Q: What does HSE06 give for Ti₃C₂As [P6₃/mmc]?
A: The volume is 12.0 A^3/atom.

Task: estimate the HSE06 result for Ni on Al's site in amorphous HfAl2O5 (mean over sites) (remark: this method failed its lab check; a learned potential made the glass).
Answer: effective on-site correlation energy U at charge 0 0.96 eV and effective on-site correlation energy U at charge -1 3.06 eV